r²SCAN run on Ca₄OPSb (space group #107) finished: no = 2.673, refractive index for light polarized along the c axis = 2.598
HSE06+SOC run on Ge/In₀.₃₁₂₅Al₀.₆₈₇₅As₀.₉₃₇₅P₀.₀₆₂₅ interface, (110) orientation, at the in-plane lattice constant of GaAs (remark: this method failed a lab check: barrier for electrons) finished: ΔEc (second layer relative to the first layer) = 0.0243 eV
r²SCAN+rVV10 run on Au₂BaGeSSe₃ (space group #1) finished: occupation n_4p per Ge atom = 2.2, occupation n_4p per Se atom = 4.7, occupied Se 4p band center relative to the valence band maximum = -3.36 eV, occupation n_3p per S atom = 4.8, occupied S 3p band center relative to the valence band maximum = -3.69 eV
HSE12 run on CaPtH₄ (calcium platinum hydride), (001)-cut slab, thickness: approx. 10 Å, indexing: ordered cell, substitution: Cl for outermost H finished: computed band gap = 0.00 eV